Task: estimate the r2SCAN result for InGeSb2 (R-3m, rhombohedral).
Answer: unit cell volume (hexagonal axes) 313.5 Å³ and number of atoms in the cell 12

Task: estimate the r2SCAN+U+rVV10 result for NaAgCoBr4 (I-4).
Answer: unit cell volume (14 atoms) 413.7 Å³

Q: What does PBEsol give for CdIn4Sb4Se (R3m, rhombohedral)?
A: The unit cell volume (hexagonal axes, 30 atoms) is 1003 Å³.

Task: estimate the rVV10 result for MoSeTe (R3m, rhombohedral).
Answer: unit cell volume (hexagonal axes) 214.7 Å³ and number of atoms in the cell 9

Task: estimate the r2SCAN result for MoN (P-62m).
Answer: unit cell volume 64.71 Å³, number of formula units Z 3 and volume per atom 10.79 Å³

Q: What does PBEsol give for ZrNb2Cd (P4_2/mmc, tetragonal)?
A: The unit cell volume is 151.5 Å³ and the number of formula units Z is 2.

Q: What does PBE give for Li7Ni9Sb8 (Fm-3m, cubic)?
A: The unit cell volume (Z = 4) is 1544 Å³.

Task: estimate the PBE result for Ga2NP (P3m1, trigonal).
Answer: unit cell volume (Z = 3) 193.3 Å³

Task: estimate the PBE result for AuCuSn2 (P-3m1).
Answer: unit cell volume 85.82 Å³, number of atoms in the cell 4 and volume per atom 21.46 Å³

Q: What does r2SCAN+rVV10 give for CsFePuS3 (P2_1/m, monoclinic)?
A: The unit cell volume is 341.2 Å³, the number of formula units Z is 2 and the volume per atom is 28.43 Å³.

Q: What does r2SCAN give for Bi3O3S (R-3, rhombohedral)?
A: The unit cell volume (hexagonal axes) is 847.6 Å³ and the number of formula units Z is 6.

Task: estimate the r2SCAN+rVV10 result for Tl4PbSe3 (I4/mcm).
Answer: unit cell volume (32 atoms) 904.0 Å³

Task: estimate the r2SCAN result for SnPb2O4 (Pmc2_1, orthorhombic).
Answer: unit cell volume (28 atoms) 512.6 Å³

Task: estimate the BLYP result for CaYB2O6 (R-3, rhombohedral).
Answer: unit cell volume (hexagonal axes, 30 atoms) 388.5 Å³ and volume per atom 12.95 Å³

Q: What does r2SCAN give for TiTa3Mo4 (Cmm2)?
A: The unit cell volume is 265.8 Å³, the number of formula units Z is 2 and the volume per atom is 16.61 Å³.

Q: What does MACE-MPA-0+D3(BJ) (machine-learned potential) give for La8Se3S9 (Pm, monoclinic)?
A: The unit cell volume is 499.5 Å³, the number of formula units Z is 1 and the volume per atom is 24.97 Å³.

Q: What does MACE-MPA-0 (machine-learned potential) give for NbTiCN (I-4m2, tetragonal)?
A: The unit cell volume is 166.9 Å³, the number of formula units Z is 4 and the volume per atom is 10.43 Å³.

Q: What does MACE-MPA-0 (machine-learned potential) give for CoAgCu2 (P-6m2, hexagonal)?
A: The unit cell volume (4 atoms) is 53.81 Å³ and the volume per atom is 13.45 Å³.

Q: What does r2SCAN give for TiNb4O5 (P4/mmm, tetragonal)?
A: The unit cell volume (30 atoms) is 367.2 Å³.

Task: estimate the PBEsol result for BaNiIrAs2 (F222).
Answer: unit cell volume (20 atoms) 403.2 Å³

Task: estimate the PET-OMat-S (machine-learned potential) result for RbBeCl3 (Cmc2_1, orthorhombic).
Answer: unit cell volume 587.3 Å³ and number of formula units Z 4

Task: estimate the PET-OMAD-S (machine-learned potential) result for LiCdInSe3 (P1, triclinic).
Answer: unit cell volume 159.1 Å³ and number of atoms in the cell 6

Task: estimate the r2SCAN result for MgAg9In2 (P4/mmm, tetragonal).
Answer: unit cell volume (12 atoms) 216.7 Å³

Q: What does SevenNet-0 (machine-learned potential) give for GaSc2SbSeTe5 (Pm)?
A: The unit cell volume is 320.1 Å³ and the number of atoms in the cell is 10.

Task: estimate the SevenNet-0 (machine-learned potential) result for ScInAl2O6 (R3, rhombohedral).
Answer: unit cell volume (hexagonal axes) 309.5 Å³ and number of formula units Z 3

Task: estimate the r2SCAN result for Ba2CuIrO6 (I4/mmm, tetragonal).
Answer: unit cell volume 265.4 Å³, number of atoms in the cell 20 and volume per atom 13.27 Å³

Task: estimate the EAM (force field) result for CuCo2 (C2/m, monoclinic).
Answer: unit cell volume 136.2 Å³ and number of formula units Z 4

Q: What does PBE give for PdFeZn2 (P4/mmm, tetragonal)?
A: The unit cell volume (4 atoms) is 54.72 Å³ and the volume per atom is 13.68 Å³.

Task: estimate the PBE+D3(BJ) result for Bi2OTe2 (P4/nmm, tetragonal).
Answer: unit cell volume 277.8 Å³ and number of formula units Z 2

Q: What does r2SCAN give for HgMg4ZnS4Se2 (Cm, monoclinic)?
A: The unit cell volume (Z = 2) is 570.7 Å³.

Task: estimate the PBEsol result for Ag5Se2Cl (C2/m, monoclinic) (remark: doubtful: it relaxed to a cell whose proportions differ from the given one's by over 8%).
Answer: unit cell volume 322.2 Å³, number of atoms in the cell 16 and volume per atom 20.14 Å³

Task: estimate the r2SCAN result for BaFeCoAs2 (I-4m2, tetragonal).
Answer: unit cell volume (10 atoms) 207.6 Å³